DFT results

When ZnInAlS4 (I-4) is calculated with DFT (r2SCAN), the electron effective mass is 0.29 m0.
When Co2Fe3Cr(PO4)6 (R3) is calculated with r2SCAN+U, the electron effective mass is 14.00 m0.
When Bi2CuFeO6 (R3) is calculated with r2SCAN+U, the electron effective mass is 0.90 m0.
When Fr2NiH4 (I4/mmm) (at 4.5 GPa) is calculated with DFT (PBEsol), the electron effective mass is 0.40 m0.
When HgCd2O2Cl2 (C2/m) is calculated with DFT (r2SCAN), the electron effective mass is 0.34 m0.
When ZnSnSe3 (R-3) is calculated with hybrid DFT (HSE06) (remark: doubtful: it relaxed to a cell whose proportions differ from the given one's by over 8%), the electron effective mass is 0.13 m0.
When Ca4AlTi3Si4O19F (P-1) is calculated with DFT (r2SCAN), the electron effective mass is 2.20 m0.
We ran DFT (PBEsol) on CaSnSb2O8 (C2/m) (on the lattice of SrSnSb2O8) and found that its electron effective mass is 0.31 m0.